DFT results

| Compound | Symmetry | Method | Result |
|---|---|---|---|
| Hf₂ZrCo₄Si₄ | Immm | r²SCAN | Hf 5d PDOS at EF (states/eV/Hf atom) 0.28; Zr 4d PDOS at EF (states/eV/Zr atom) 0.68; Co 3d PDOS at EF (states/eV/Co atom) 0.61; Si 3p PDOS at EF (states/eV/Si atom) 0.15 |
| Mg4IrPd2 | R-3m | r²SCAN | Ir 5d PDOS at EF (states/eV/Ir atom) 0.47; Pd 4d PDOS at EF (states/eV/Pd atom) 0.093 |
| PtIn₃Ga₃Ge₂ | P-62m | r²SCAN | Pt 5d PDOS at EF (states/eV/Pt atom) 0.22; In 5s PDOS at EF (states/eV/In atom) 0.15; In 5p PDOS at EF (states/eV/In atom) 0.21; Ga 4s PDOS at EF (states/eV/Ga atom) 0.19; Ga 4p PDOS at EF (states/eV/Ga atom) 0.21; Ge 4s PDOS at EF (states/eV/Ge atom) 0.093 |
| Ba₃Ce₂UP₆ | C2/m | r2SCAN+rVV10 | Ba 5d PDOS at EF (states/eV/Ba atom) 0.034; Ce 5d PDOS at EF (states/eV/Ce atom) 0.017; Ce 4f PDOS at EF (states/eV/Ce atom) 5.24; U 6d PDOS at EF (states/eV/U atom) 0.012; U 5f PDOS at EF (states/eV/U atom) 0.043; P 3p PDOS at EF (states/eV/P atom) 0.010 |
| MgZrPt₆ | P4/mmm | r²SCAN | Zr 4d PDOS at EF (states/eV/Zr atom) 0.17; Pt 5d PDOS at EF (states/eV/Pt atom) 0.79 |
| SrAl(PO₄)₂ | P-3m1 | r²SCAN | Sr 4d PDOS at EF (states/eV/Sr atom) 0.034; Al 3p PDOS at EF (states/eV/Al atom) 0.003; P 3p PDOS at EF (states/eV/P atom) 0.005; O 2p PDOS at EF (states/eV/O atom) 0.47 |
| Ca₂Ag₃Sn₅ | Cmc2₁ | r²SCAN | Ca 3d PDOS at EF (states/eV/Ca atom) 0.29; Ag 4d PDOS at EF (states/eV/Ag atom) 0.065; Sn 5s PDOS at EF (states/eV/Sn atom) 0.093; Sn 5p PDOS at EF (states/eV/Sn atom) 0.44 |
| TaRhPtCu | I-4m2 | r²SCAN | Ta 5d PDOS at EF (states/eV/Ta atom) 0.56; Rh 4d PDOS at EF (states/eV/Rh atom) 0.33; Pt 5d PDOS at EF (states/eV/Pt atom) 0.18; Cu 3d PDOS at EF (states/eV/Cu atom) 0.12 |